{"compound": "cubic ScRh3(111) on cubic LuIr2(111)", "method": "r²SCAN+rVV10", "ideal work of separation (W_sep) [J/m^2]": 4.55, "shortest interatomic distance across the interface [Å]": 2.59, "contact potential difference [eV]": -1.16}
{"compound": "GaNiTa", "space_group": "P-6m2, No. 187", "method": "DFT (r2SCAN)", "density of states within about 0.2 eV of the Fermi energy [states/eV per atom]": 0.727, "average v_F [10⁵ m/s]": 2.943}
{"compound": "AlCuMo", "space_group": "P4/nmm, No. 129", "method": "DFT (PBEsol)", "second-order elastic constant C33 [GPa]": 268.4, "second-order elastic constant C44 [GPa]": 85.43, "directionally averaged bare plasma frequency [eV]": 3.544, "in-plane Drude plasma frequency [eV]": 4.072, "ω_p ∥ c [eV]": 2.125, "(ρλ)_avg over directions [10⁻¹⁶ Ω m²]": 17.57}
{"compound": "CdZnTe2", "space_group": "P-4m2", "method": "DFT (r2SCAN)", "powder d_eff [pm/V]": 51.3, "maximum SHG coefficient d for parallel pump and harmonic polarizations [pm/V]": 70.0, "Miller's delta [pm/V]": 0.170}
{"compound": "orthorhombic Na2PtO2(011) on tetragonal HfO2(101)", "method": "r²SCAN+rVV10", "ideal work of separation (W_sep) [J/m^2]": 0.751, "shortest interatomic distance across the interface [Å]": 2.08, "interface dipole Δ [eV]": -2.05}
{"compound": "orthorhombic BaPd(010) on cubic V3Ge(110)", "method": "r²SCAN+rVV10", "ideal work of separation (W_sep) [J/m^2]": 1.86, "shortest interatomic distance across the interface [Å]": 2.50, "contact potential difference [eV]": -1.67}
{"compound": "BiBa4PO", "space_group": "I4mm, No. 107", "method": "HSE06 + SOC", "number density of carriers of each sign without doping at 600 K [per cm³]": 2.2e+16, "number density of carriers of each sign without doping at 900 K [per cm³]": 4.4e+17}
{"compound": "IrMgLa", "space_group": "Pnma, No. 62", "method": "DFT (r2SCAN)", "shear modulus [GPa]": 29.5, "Young's modulus E [GPa]": 79.1, "Poisson's ratio (μ)": 0.34, "ρ_calc [g/cm3]": 8.78, "modulus of hydrostatic compression [GPa]": 82.8, "A_U": 0.30}
{"compound": "amorphous hafnium zirconium scandium oxynitride (Hf0.61Zr0.3Sc0.09O1.471N0.323)", "method": "r²SCAN+rVV10", "remark": "a learned potential made the glass", "volumetric mass density [g/cm3]": 7.974, "elastic modulus [GPa]": 145.223, "average cation coordination": 6.200, "average distance between bonded atoms [Å]": 2.128, "formation energy per atom (E_form) [eV per atom]": -3.320}
{"compound": "SnGa2Au8", "space_group": "C2/m, No. 12", "method": "DFT (r2SCAN)", "intensity reflection coefficient at 450 nm [%]": 67, "intensity reflection coefficient at 550 nm [%]": 71, "intensity reflection coefficient at 633 nm [%]": 73, "intensity reflection coefficient at 650 nm [%]": 73}
{"compound": "Be2ZnO3", "space_group": "I-4m2, No. 119", "method": "hybrid DFT (HSE06)", "formation energy [eV per atom]": -2.32}
{"compound": "rock salt PbTe", "space_group": "Fm-3m, No. 225", "method": "DFT (PBEsol)", "second-order elastic constant C33 [GPa]": 126, "second-order elastic constant C44 [GPa]": 14.9, "second-order elastic constant C66 [GPa]": 14.9, "expt.": "C44 13.43 GPa (single crystal, 303.2 K)"}